Calculated properties

Sb2Se2S (R3m)
functional: HSE06 + SOC
undoped Seebeck coefficient (a, 300 K): -434 μV/K
undoped Seebeck coefficient (a, 600 K): -180 μV/K
undoped Seebeck coefficient (a, 900 K): -112 μV/K
undoped Seebeck coefficient (c, 600 K): 377 μV/K
undoped Seebeck coefficient (c, 900 K): 372 μV/K

intermetallic V4Rh3Ir (Pmc21)
functional: r²SCAN
energy of formation: -0.5 eV/atom